Computed values

Pd₂Si₂Sr (#139) by r2SCAN meta-GGA → theoretical density at a temperature of 300 K 6.31 g/cm^3, static bulk modulus 100 GPa, bulk modulus B at 0 K 98 GPa, bulk modulus B at 300 K 94 GPa, isobaric heat capacity at 300 K 121.0 J/(mol K), specific heat capacity at 300 K 0.340 J g⁻¹ K⁻¹
amorphous Fe71Co18Nb11 by r2SCAN meta-GGA (remark: a learned potential made the glass; some cells are partly ordered) → vibrational entropy at 300 K 3.72 k_B per atom, E_ZPE 34.9 meV per atom
SnZr₃ (#221) by r2SCAN, harmonic → r2SCAN first phonon gap ω_top/ω_bottom (no gap = 1) 1, zero-point energy (ZPE) calculated with r2SCAN 24.0 meV per atom, harmonic vibrational entropy at 298 K from r2SCAN 155.2 J/(mol K)
S₄Se₂Sn₂V (#12), nanosheet, 1L by PBEsol+DMFT → linear specific heat coefficient γ 41.166 mJ/(mol K²)
InLa₃Y (#63) by r2SCAN meta-GGA → distance to the convex hull 60 meV per atom, cohesive energy per atom 3.92 eV per atom, DOS at E_F 1.37 per eV per atom, bare Sommerfeld coefficient 16.20 mJ/(mol K²), volumetric mass density 6.34 g/cm^3
AgInS2 (R-3m) by r2SCAN meta-GGA → heat capacity C_v at 50 K 38.8 J/(mol K), heat capacity C_v at 100 K 68.4 J/(mol K), heat capacity C_v at 200 K 89.2 J/(mol K), heat capacity C_v at 298 K 94.8 J/(mol K), heat capacity C_v at 600 K 98.4 J/(mol K), heat capacity C_v at 1000 K 99.2 J/(mol K)
Ca₃S₂Se (#71) by r2SCAN meta-GGA → lowest ω_opt(Γ) (< 0 if imaginary) 126.9 cm^-1, average linear CTE at 300 K 13.12 ppm/K, mean Gruneisen parameter ⟨γ⟩ (300 K) 1.429, heat capacity at 300 K under constant pressure 141.90 J/(mol K), absolute entropy at 298.15 K 181.08 J/(mol K)
In₅SnZr₆ (#71) by r2SCAN meta-GGA → distance to the convex hull 32 meV per atom, cohesive energy per atom 4.56 eV per atom, DOS at E_F 0.50 per eV per atom, bare Sommerfeld coefficient 14.3 mJ/(mol K²), volumetric mass density 7.80 g/cm^3, DFT+SOC formation energy -0.447 eV per atom
Al₂O₉Sr₄Tl (#139) by r2SCAN meta-GGA → distance to the convex hull 11 meV per atom, cohesive energy per atom 5.35 eV per atom, DOS at E_F 0.23 per eV per atom, bare Sommerfeld coefficient 8.6 mJ/(mol K²), volumetric mass density 5.93 g/cm^3, DFT+SOC formation energy -2.717 eV per atom
MgZn4O5 (P3m1) by r2SCAN meta-GGA → heat capacity C_v at 50 K 34 J/(mol K), heat capacity C_v at 100 K 83 J/(mol K), heat capacity C_v at 200 K 156 J/(mol K), heat capacity C_v at 298 K 195 J/(mol K), heat capacity C_v at 600 K 233 J/(mol K), heat capacity C_v at 1000 K 243 J/(mol K)
Co₂La₈Pt₃ (#12) by r2SCAN meta-GGA → distance to the convex hull 113 meV per atom, cohesive energy per atom 5.00 eV per atom, DOS at E_F 0.78 per eV per atom, bare Sommerfeld coefficient 23.9 mJ/(mol K²), volumetric mass density 7.43 g/cm^3, DFT+SOC formation energy -0.527 eV per atom
YPd2Au3 (Imm2) by r2SCAN meta-GGA → distance to the convex hull 0.0 meV per atom, cohesive energy per atom 4.39 eV per atom, DOS at E_F 0.21 per eV per atom, bare Sommerfeld coefficient 3.00 mJ/(mol K²), volumetric mass density 13.42 g/cm^3, DFT+SOC formation energy -0.634 eV per atom
Ba2ScVO6 (Fm-3m) by r2SCAN meta-GGA → entropy of lattice vibrations at 50 K 17 J/(mol K), entropy of lattice vibrations at 100 K 61 J/(mol K), entropy of lattice vibrations at 200 K 152 J/(mol K), entropy of lattice vibrations at 298 K 227 J/(mol K), entropy of lattice vibrations at 600 K 383 J/(mol K), entropy of lattice vibrations at 1000 K 506 J/(mol K)
PdPtSi (#216) by r2SCAN meta-GGA → lowest ω_opt(Γ) (< 0 if imaginary) 179.0 cm^-1, average linear CTE at 300 K 8.771 ppm/K, mean Gruneisen parameter ⟨γ⟩ (300 K) 2.142, heat capacity at 300 K under constant pressure 70.59 J/(mol K), absolute entropy at 298.15 K 94.56 J/(mol K)
Al₂HfTi (#123) by r2SCAN meta-GGA → distance to the convex hull 69 meV per atom, cohesive energy per atom 4.96 eV per atom, DOS at E_F 0.75 per eV per atom, bare Sommerfeld coefficient 7.04 mJ/(mol K²), volumetric mass density 6.70 g/cm^3, DFT+SOC formation energy -0.399 eV per atom
Rh₅Sn₂Y (#71) by r2SCAN meta-GGA → distance to the convex hull 136 meV per atom, cohesive energy per atom 5.17 eV per atom, DOS at E_F 0.87 per eV per atom, bare Sommerfeld coefficient 16.32 mJ/(mol K²), volumetric mass density 9.64 g/cm^3, DFT+SOC formation energy -0.435 eV per atom
B₆Ni₁₂Tb (#166) by r2SCAN meta-GGA → distance to the convex hull 0.0 meV per atom, DOS at E_F 0.47 per eV per atom, bare Sommerfeld coefficient 21.1 mJ/(mol K²), volumetric mass density 8.23 g/cm^3
C₂NbSc₂ (#166) by r2SCAN meta-GGA → distance to the convex hull 23 meV per atom, cohesive energy per atom 6.64 eV per atom, DOS at E_F 0.39 per eV per atom, bare Sommerfeld coefficient 4.55 mJ/(mol K²), volumetric mass density 4.66 g/cm^3
Co₃IrSc₂ (#194) by r2SCAN meta-GGA → distance to the convex hull 26 meV per atom, cohesive energy per atom 5.38 eV per atom, DOS at E_F 0.49 per eV per atom, bare Sommerfeld coefficient 6.90 mJ/(mol K²), volumetric mass density 8.84 g/cm^3, DFT+SOC formation energy -0.486 eV per atom
ScTc₂U (#123) by r2SCAN meta-GGA → distance to the convex hull 77 meV per atom, cohesive energy per atom 5.75 eV per atom, DOS at E_F 0.82 per eV per atom, bare Sommerfeld coefficient 7.76 mJ/(mol K²), volumetric mass density 11.06 g/cm^3, DFT+SOC formation energy -0.309 eV per atom
AsRu₅Sc₆ (#71) by r2SCAN meta-GGA → distance to the convex hull 35 meV per atom, cohesive energy per atom 5.57 eV per atom, DOS at E_F 0.32 per eV per atom, bare Sommerfeld coefficient 8.9 mJ/(mol K²), volumetric mass density 7.07 g/cm^3
Al2MoSe4 (R-3) by PET-MAD, harmonic, on a structure that the potential relaxed and DFT didn't → E_ZP (ML potential) 36.0 meV per atom, MLIP vibrational entropy S_vib at 298 K 234.5 J/(mol K)
CuNiP (#216) by PBEsol+DMFT → linear specific heat coefficient γ 4.866 mJ/(mol K²)
Ag₃GeSr (#107) by r2SCAN meta-GGA → distance to the convex hull 84 meV per atom, cohesive energy per atom 3.09 eV per atom, DOS at E_F 0.41 per eV per atom, bare Sommerfeld coefficient 4.80 mJ/(mol K²), volumetric mass density 7.10 g/cm^3